tetragonal MgRh5In4 (space group No. 123)
functional: r²SCAN
colour CIELAB (L*): 77
colour CIELAB (a*): 1
colour CIELAB (b*): 4
colour CIELAB (C*): 4

rhombohedral YMg2Au4In (space group No. 166)
functional: r²SCAN
colour CIELAB (L*): 84
colour CIELAB (a*): 2
colour CIELAB (b*): -5
colour CIELAB (C*): 6

hexagonal ordered Sr0.5Ca0.5Ni2Si (space group No. 187)
functional: r²SCAN
colour CIELAB (L*): 74
colour CIELAB (a*): 1
colour CIELAB (b*): -2
colour CIELAB (C*): 2

hexagonal Sr5Si7 (space group No. 189)
functional: r²SCAN
colour CIELAB (L*): 68
colour CIELAB (a*): -3
colour CIELAB (b*): -6
colour CIELAB (C*): 7

orthorhombic RuIr5 (space group No. 65)
functional: r²SCAN
colour CIELAB (L*): 89
colour CIELAB (a*): 1
colour CIELAB (b*): 0.00
colour CIELAB (C*): 1

cubic LaPt4Bi12 (space group No. 204)
functional: r2SCAN+rVV10
colour CIELAB (L*): 83
colour CIELAB (a*): 0.00
colour CIELAB (b*): 1
colour CIELAB (C*): 1

AgSn2GeTe4 (space group P2/m)
functional: r2SCAN+rVV10
colour CIELAB (L*): 82
colour CIELAB (a*): 2
colour CIELAB (b*): -3
colour CIELAB (C*): 3

orthorhombic Sc4Ni3Ir (space group No. 47)
functional: r²SCAN
colour CIELAB (L*): 66
colour CIELAB (a*): 8
colour CIELAB (b*): 1
colour CIELAB (C*): 8

rhombohedral SrSn3 (space group No. 166)
functional: r²SCAN
colour CIELAB (L*): 86
colour CIELAB (a*): 0.00
colour CIELAB (b*): 0.00
colour CIELAB (C*): 0.00

rhombohedral Li2BaCu2P2 (space group No. 166)
functional: r²SCAN
colour CIELAB (L*): 64
colour CIELAB (a*): -2
colour CIELAB (b*): 3
colour CIELAB (C*): 3

YbPtIn2 (space group Cmcm)
functional: r²SCAN
colour CIELAB (L*): 76
colour CIELAB (a*): 2
colour CIELAB (b*): -2
colour CIELAB (C*): 3

cubic LiPt7 (space group No. 225)
functional: r²SCAN
colour CIELAB (L*): 91
colour CIELAB (a*): -1
colour CIELAB (b*): 6
colour CIELAB (C*): 6

tetragonal InSn3Te4 (space group No. 123)
functional: r2SCAN+rVV10
colour CIELAB (L*): 86
colour CIELAB (a*): 3
colour CIELAB (b*): 1
colour CIELAB (C*): 3

tetragonal Ni4CuAl3 (space group No. 123)
functional: r²SCAN
colour CIELAB (L*): 77
colour CIELAB (a*): 3
colour CIELAB (b*): 9
colour CIELAB (C*): 9

Ba6Au5P (space group Immm)
functional: r²SCAN
colour CIELAB (L*): 68
colour CIELAB (a*): 1
colour CIELAB (b*): 15
colour CIELAB (C*): 15

cubic Ti3AlC4 (space group No. 221)
functional: r²SCAN
colour CIELAB (L*): 74
colour CIELAB (a*): 3
colour CIELAB (b*): 0.00
colour CIELAB (C*): 3